First-principles data

FeCo(110) on top of HgF2(110) by r²SCAN+rVV10 → shortest distance across 1.93 Å, interface dipole -0.615 eV
Cu3NiP4Ru4 (space group P-43m, No. 215), on the lattice of Ru4NiPd3P4 by HSEsol (remark: doubtful) → density of states within about 0.4 eV of the Fermi level 0.313 states/eV per atom
ordered SrMg0.5Zn1.5 (space group Fmmm, No. 69) by DFT-r2SCAN → resistivity times mean free path along worst axis 16.3 ×10⁻¹⁶ Ω m²
HfIrRuZr (space group F-43m, No. 216) by DFT-r2SCAN → site moments (Hf) -0.05 μB, site moments (Zr) -0.04 μB, site moments (Ru) 0.56 μB, site moments (Ir) 0.31 μB
Al5Co4V (110) (space group P4/mmm, No. 123), 5.9 Å film by SevenNet-0 (machine-learned potential) → surface energy 2.13 J/m²
Br7Fr3Mn2 (space group I4/mmm, No. 139) by r²SCAN+SOC → magnetic anisotropy constant -0.0094 MJ/m³, magnetic anisotropy energy -0.012 meV per magnetic atom
As2Te3(201) on top of Lu2Si2O7(110) by r²SCAN+rVV10 → work of separation 0.33 J/m², shortest distance across 2.96 Å, interface dipole -0.33 eV
Bi3InTe6 (space group R3m), neutral Te vacancy, Te-rich by r²SCAN+rVV10 → defect formation energy 1.44 eV